First-principles data

At the PET-OMAD-S (machine-learned potential) level, the (100) surface of Ge5Si (C2/m) (11.9 Å film, hydrogen-capped) shows a surface energy γ relative to the bulk crystal and gas-phase H<sub>2</sub> of 0.280 J/m².

According to DFT (PBEsol), the (110) surface of SiSn (I213) (10.1 Å film, hydrogen-capped) has a surface energy γ relative to the bulk crystal and gas-phase H<sub>2</sub> of 0.369 J/m².